Compound  Space group  Case  Theory  Remark  Result
wurtzite GaN  P63mc  interstitial Mn, in the growth that favours it most  r²SCAN with HSE06 band edges  -  formation energy at the VBM for charge state +1 3.56 eV; formation energy at the VBM for charge state 0 6.46 eV
Cu2HgSiTe3S  Cm, No. 8  Si-site vacancy (V_Si), at the defect's most favorable μ limit  r²SCAN+rVV10 with HSE06 band edges  -  formation energy at the VBM for charge state +2 1.84 eV; formation energy at the VBM for charge state +1 2.25 eV; formation energy at the VBM for charge state 0 1.91 eV; formation energy at the VBM for charge state -1 2.58 eV; formation energy at the VBM for charge state -3 3.58 eV; formation energy at the VBM for charge state -4 4.92 eV
Mg2Ge3O8  C2/m, No. 12  Ge-site vacancy (V_Ge), at (0, 0, 0) on Wyckoff site 2a, growth optimized to form this defect  r²SCAN with HSE06 band edges  -  formation energy at the VBM for charge state +3 4.67 eV; formation energy at the VBM for charge state +2 5.27 eV; formation energy at the VBM for charge state 0 6.70 eV; formation energy at the VBM for charge state -3 14.05 eV; formation energy at the VBM for charge state -4 17.92 eV
ordered CuIn0.5Al0.5Te2  I-4, No. 82  Cu-site vacancy (V_Cu), 2c site (0, 0.5, 0.25), most favorable growth conditions for this defect  r²SCAN+rVV10 with HSE06 band edges  -  formation energy at the VBM for charge state 0 0.42 eV; formation energy at the VBM for charge state -1 0.48 eV
ordered Cd0.5Zn0.5GeP2  I-4, No. 82  In incorporated on the Cd sublattice (In_Cd), at the defect's most favorable μ limit  r²SCAN with HSE06 band edges  -  formation energy at the VBM for charge state +1 -0.78 eV; formation energy at the VBM for charge state 0 1.04 eV
Cu2HgSiS4  Pmn2_1, No. 31  Dy incorporated on the Hg sublattice (Dy_Hg), at the defect's most favorable μ limit  r²SCAN with HSE06 band edges  further charges may be stable  formation energy at the VBM for charge state +1 0.41 eV; formation energy at the VBM for charge state -1 3.47 eV
Zn3BeTe4  P-43m  N on Te's site, in the growth that favours it most  r²SCAN+rVV10 with HSE06 band edges  -  formation energy at the VBM for charge state 0 3.90 eV; formation energy at the VBM for charge state -1 4.00 eV
BaSbO(BO3)  Pnma, No. 62  O-site vacancy (V_O), 4c site (0.41, 0.25, 0.58), most favorable growth conditions for this defect  r²SCAN with HSE06 band edges  further charges may be stable  formation energy at the VBM for charge state +2 -3.60 eV; formation energy at the VBM for charge state +1 -0.99 eV; formation energy at the VBM for charge state 0 1.30 eV
Ca3Al2N4  C2/c  Ca vacancy, site 4e at 0 0.1 0.25, in the growth that favours it most  r²SCAN with HSE06 band edges  -  formation energy at the VBM for charge state +2 3.67 eV; formation energy at the VBM for charge state -1 4.36 eV; formation energy at the VBM for charge state -2 5.14 eV
Y4Si2O7S3  I4_1/amd, No. 141  S-site vacancy (V_S), at (0, 0.75, 0.12) on Wyckoff site 4a, growth optimized to form this defect  r²SCAN with HSE06 band edges  further charges may be stable  formation energy at the VBM for charge state +2 -3.37 eV; formation energy at the VBM for charge state +1 -0.57 eV; formation energy at the VBM for charge state 0 2.71 eV
monoclinic germanium phosphide  C2/m, No. 12  O incorporated on the P sublattice (O_P), Wyckoff 4i, x = 0.34, y = 0, z = 0.32, growth conditions giving the defect its lowest formation energy  r²SCAN+rVV10 with HSE06 band edges  further charges may be stable  formation energy at the VBM for charge state +1 1.94 eV; formation energy at the VBM for charge state 0 2.24 eV; formation energy at the VBM for charge state -1 2.50 eV
AlSiP3  Pnma, No. 62  Ge incorporated on the P sublattice (Ge_P), 8d (0.11, 0.06, 0.61), at the defect's most favourable chemical potentials  r²SCAN with HSE06 band edges  -  formation energy at the VBM for charge state 0 1.71 eV; formation energy at the VBM for charge state -1 1.84 eV
LaPdSbO6  P312, No. 149  Sb-on-Pd antisite defect (Sb_Pd), Δμ from equilibrium with the host's decomposition products  r²SCAN with HSE06 band edges  further charges may be stable  formation energy at the VBM for charge state +1 -2.54 eV
Ba2Sn  Pnma, No. 62  Y incorporated on the Ba sublattice (Y_Ba), 4c site (0.15, 0.25, 0.58), most favorable growth conditions for this defect  r²SCAN with HSE06 band edges  further charges may be stable  formation energy at the VBM for charge state +1 -0.13 eV; formation energy at the VBM for charge state 0 0.23 eV
ZrS2  P63mc  Tb on Zr's site, in the growth that favours it most  r²SCAN+rVV10 with HSE06 band edges  -  formation energy at the VBM for charge state +1 2.17 eV; formation energy at the VBM for charge state 0 2.04 eV; formation energy at the VBM for charge state -1 2.07 eV
ordered Hg0.5Zn0.5Se  I-42d, No. 122  F incorporated on the Se sublattice (F_Se), at the defect's most favorable μ limit  r²SCAN+rVV10 with HSE06 band edges  further charges may be stable  formation energy at the VBM for charge state +1 0.27 eV; formation energy at the VBM for charge state -1 2.10 eV
K2MgH4  I4/mmm, No. 139  K-on-Mg antisite defect (K_Mg), Δμ from equilibrium with the host's decomposition products  r²SCAN with HSE06 band edges  further charges may be stable  formation energy at the VBM for charge state +1 1.02 eV; formation energy at the VBM for charge state -1 4.70 eV
SbAsTeSe2  R3m, No. 160  As-on-Sb antisite defect (As_Sb), at the defect's most favorable μ limit  r²SCAN+rVV10 with HSE06 band edges  -  formation energy at the VBM for charge state 0 0.10 eV
Ba2TmNbO6  Fm-3m  F on O's site, in the growth that favours it most  r²SCAN with HSE06 band edges  further charges may be stable  formation energy at the VBM for charge state +1 -3.09 eV
BaSr2As2  P-3m1, No. 164  Se incorporated on the As sublattice (Se_As), at the defect's most favorable μ limit  r²SCAN+rVV10 with HSE06 band edges  -  formation energy at the VBM for charge state +1 -0.80 eV; formation energy at the VBM for charge state 0 1.18 eV
BeCN2  I-42d, No. 122  Be self-interstitial (Be_i), Δμ from equilibrium with the host's decomposition products  r²SCAN with HSE06 band edges  -  formation energy at the VBM for charge state +2 -2.60 eV; formation energy at the VBM for charge state +1 0.67 eV
MgP2  P4_32_12, No. 96  interstitial H (H_i), at the defect's most favorable μ limit  r²SCAN with HSE06 band edges  -  formation energy at the VBM for charge state +1 0.33 eV; formation energy at the VBM for charge state 0 2.35 eV; formation energy at the VBM for charge state -1 2.87 eV
2H-tungsten diselenide  -  As incorporated on the W sublattice (As_W), at the defect's most favorable μ limit  r²SCAN+rVV10 with HSE06 band edges  further charges may be stable  formation energy at the VBM for charge state +1 2.93 eV; formation energy at the VBM for charge state 0 2.87 eV; formation energy at the VBM for charge state -1 3.40 eV
AuOF  R-3, No. 148  F-site vacancy (V_F), Δμ from equilibrium with the host's decomposition products  r²SCAN with HSE06 band edges  -  formation energy at the VBM for charge state +1 -0.39 eV; formation energy at the VBM for charge state 0 1.05 eV; formation energy at the VBM for charge state -1 3.76 eV